We ran r2SCAN+rVV10 with HSE06 band edges on cobalt aluminide (110) in contact with rhombohedral trifluoride-type aluminum fluoride (10−10) and found that its n-type Schottky barrier is 2.63 eV.

When electrons in cubic perovskite RbMgF3 (Pm-3m) is calculated with HSE06 with spin–orbit coupling, the peak relaxation-time-normalized power factor at 300 K is 2.9 ×10¹⁰ W/(m K² s), the peak relaxation-time-normalized power factor at 600 K is 8.0 ×10¹⁰ W/(m K² s) and the peak relaxation-time-normalized power factor at 900 K is 15 ×10¹⁰ W/(m K² s).

When Rb3LaU2S6 (C2/m) is calculated with HSE, the calculated Eg^dir is 0.80 eV.

When Fe3Ge (I4/mmm) is calculated with r²SCAN, the E_f is -0.03 eV/atom.

We ran r²SCAN on hexagonal B2Re and found that its ⟨q_Bader⟩(Re) is 0.55 e and its ⟨q_Bader⟩(B) is -0.27 e.

When Cl4KRb2Tl (P2/m) (on the lattice of Rb2KTlBr4) is calculated with LDA, the frequency of the lowest Γ-point optical mode (negative values denote imaginary frequencies) is 25.89 cm^-1, the ε∞ (isotropic average) is 2.765 and the orientationally averaged refractive index in the long-wavelength limit is 1.663.

When Br2I2U (C2/c) is calculated with HSE, the calculated Eg^dir is 1.99 eV.

When hole-type charge carriers in köttigite (Zn3(AsO4)2·8H2O) is calculated with r2SCAN with spin–orbit coupling (remark: The holes are so heavy that they may hop rather than move in bands, which the calculation assumes), the Seebeck coefficient (1e+18 cm⁻³ doping, 600 K) is 776 uV/K, the Seebeck coefficient (1e+19 cm⁻³ doping, 600 K) is 578 uV/K, the Seebeck coefficient (1e+20 cm⁻³ doping, 600 K) is 380 uV/K and the Seebeck coefficient (1e+21 cm⁻³ doping, 600 K) is 181 uV/K.

When the (011) surface of CsAu3Ga2 (Pnma) is calculated with r²SCAN, the work function φ is 3.02 eV.

We ran HSE on Ga3Ru2Sr (P6/mmm) and found that its mean atomic volume is 18.3 Å^3/atom.

We ran r²SCAN on the (110) surface of Zr3TaSi2 (Fmm2) (6.8 Å film) and found that its mean distance to the closest neighbouring atom is 2.689 angstrom, its separation of the film's two opposite outermost atomic planes is 5.546 angstrom and its minimum atomic pair distance r_min is 2.575 angstrom.

When Ba24Mo7O48V (P1) is calculated with r²SCAN, the calculated density is 6.16 g/cm3, the formation energy with respect to competing phases is 23 meV/atom and the crystal binding energy relative to isolated atoms is 5.67 eV/atom.

We ran r²SCAN on Fe4Ga8Sc (I4/mmm) and found that its E_f is -0.22 eV/atom.

When interstitial S in KLaS2 (R-3m) (in the growth that favours it most) is calculated with r2SCAN+rVV10 with HSE06 band edges, the defect formation energy with EF halfway between the VBM and CBM is 1.24 eV.

When UCoSn (P-62m) is calculated with r²SCAN, the number of electrons in occupied 6d states per U atom is 2.9, the centre of gravity of the occupied U 6d states with respect to the Fermi energy is -2.69 eV, the number of electrons in occupied 5f states per U atom is 2.9, the centre of gravity of the occupied U 5f states with respect to the Fermi energy is -0.78 eV, the number of electrons in occupied 3d states per Co atom is 7.9 and the centre of gravity of the occupied Co 3d states with respect to the Fermi energy is -1.88 eV.

When an atomically thin sheet of Br2Cd (R-3m) (4 layers) is calculated with HSE06+D3, the cleavage energy Ecl is 0.15 J/m2.

When hole-type charge carriers in InSTe (P2_1/c) is calculated with HSE06 with spin–orbit coupling, the peak relaxation-time-normalized power factor at 300 K is 35 ×10¹⁰ W/(m K² s), the peak relaxation-time-normalized power factor at 600 K is 65 ×10¹⁰ W/(m K² s) and the peak relaxation-time-normalized power factor at 900 K is 82 ×10¹⁰ W/(m K² s).

We ran HSE on ordered Ni3Sn0.5Ge0.5 (P4/mmm) and found that its calculated energy band gap is 0.00 eV.

We ran r2SCAN+U on Ca2InMoO6 (C2/m) and found that its Ca-site Vzz is -1.87 ×10²¹ V/m², its EFG asymmetry (Ca) is 0.34, its size of the Ca NMR quadrupolar coupling CQ is 1.85 MHz, its frequency of the uppermost Ca NQR line is 0.391 MHz, its In-site Vzz is 9.24 ×10²¹ V/m² and its EFG asymmetry (In) is 0.26.

We ran r²SCAN on As2Co2Hf7 (Imm2) and found that its Co-site Vzz is 5.05 ×10²¹ V/m², its EFG asymmetry (Co) is 0.33, its size of the Co NMR quadrupolar coupling CQ is 51.3 MHz and its frequency of the uppermost Co NQR line is 10.9 MHz.

We ran GGA-PBEsol on Co2NiPd (P4/nmm) and found that its polycrystalline longitudinal sound velocity is 5.986 km s⁻¹, its S-wave velocity of the polycrystalline material is 3.211 km s⁻¹ and its Debye temperature from elastic constants is 472.3 K.

We ran r²SCAN on Ga6MgPd (C2/m) and found that its Pd 4d PDOS at EF (states/eV/Pd atom) is 0.13, its Ga 4s PDOS at EF (states/eV/Ga atom) is 0.076 and its Ga 4p PDOS at EF (states/eV/Ga atom) is 0.27.

When CHfInTi (P6_3mc) is calculated with r²SCAN, the reflectance at 450 nm is 47 %, the reflectance at 550 nm is 52 %, the reflectance at 633 nm is 51 % and the reflectance at 650 nm is 50 %.

We ran r²SCAN on Zr6AlTe2 (P-62m) (remark: metallic, and in good metals electrons carry most of the heat) and found that its ratio of bulk modulus to shear modulus is 2.31, its longitudinal wave velocity is 5.08 km s⁻¹, its transverse sound velocity is 2.66 km s⁻¹, its vm is 2.98 km s⁻¹, its T_Debye is 316 K and its minimal lattice thermal conductivity (k_min) is 0.74 W/mK.